Within PBEsol+D3(BJ), trigonal HgCdMgTe₃ [P3m1] is found to have a unit cell volume (6 atoms) of 196.9 Å³ and a volume per atom of 32.82 Å³.
Within PET-MAD-S 1.6+D3(BJ) (machine-learned potential), Ga4TeSe2S [P3m1] is found to have a unit-cell volume of 199.4 Å³ and a number of atoms in the cell of 8.
Within DFT-r2SCAN, trigonal Zr₂N [P3̄m1] is found to have a unit cell volume (Z = 1) of 49.08 Å³.
Within MACE-MPA-0 (machine-learned potential), trigonal CdCuO₂ [P3m1] is found to have a conventional cell volume of 56.86 Å³ and a number of formula units Z of 1.
Within DFT-PBEsol, tetragonal Ag₃Sc [P4/nmm] is found to have a volume of the conventional unit cell (Z = 2) of 145.5 Å³.
Within DFT-HSE06, tetragonal OsMgSr₂O₆ [I4/m] is found to have a volume of the unit cell (Z = 2) of 244.0 Å³ and a volume per atom of 12.20 Å³.
CoNi2Ge2 [C2/m] was studied in DFT-r2SCAN, where its cell volume V (20 atoms) equals 248.0 Å³.
Within DFT-PBEsol, half-Heusler PtMgSb is found to have a unit cell volume of 246.9 Å³ and a number of formula units Z of 4.